SrCaO2 (R-3m)
functional: r²SCAN
volume of the unit cell (hexagonal axes): 185.2 Å³
number of formula units Z: 3

tetragonal Mg₃BN₃ (P4/mmm, #123)
functional: PET-MAD-S 1.6 (machine-learned potential)
volume of the unit cell (Z = 1): 74.88 Å³
volume per atom: 10.70 Å³

orthorhombic ordered In₀.₅Ga₀.₅P₀.₅Sb₀.₅ (Pmm2, #25)
functional: r2SCAN+D4
volume of the unit cell (8 atoms): 214.4 Å³

tetragonal Ti₂BeAl₄Si (P4/mmm, #123)
functional: r²SCAN
volume of the unit cell: 116.6 Å³
number of atoms in the cell: 8

monoclinic SnMoO₅ (Pm, #6)
functional: PET-OMAD-S (machine-learned potential)
volume of the unit cell: 94.76 Å³
number of formula units Z: 1

Cd3ZnSe4 (P21)
functional: r²SCAN
volume of the unit cell (16 atoms): 435.6 Å³
volume per atom: 27.22 Å³

triclinic Al₄O₃(AsO₄)₂ (P1̄, #2)
functional: r²SCAN
volume of the unit cell (Z = 1): 168.0 Å³

monoclinic MgMnO₂(OH)₂ (P2₁/c, #14)
functional: r2SCAN+rVV10
volume of the unit cell: 122.2 Å³
number of formula units Z: 2

tetragonal KBaSeBr (P4/mmm, #123)
functional: r2SCAN+rVV10
volume of the unit cell: 141.9 Å³
number of atoms in the cell: 4

orthorhombic ordered Sn₀.₆Si₀.₄ (Imm2, #44)
functional: r²SCAN
volume of the unit cell: 572.7 Å³
number of atoms in the cell: 20

Zn5Bi (P6/mmm)
functional: r²SCAN
volume of the unit cell: 106.5 Å³
number of atoms in the cell: 6
volume per atom: 17.75 Å³

tetragonal CaPtN (P4₂/mmc, #131)
functional: HSE06
volume of the unit cell (6 atoms): 101.4 Å³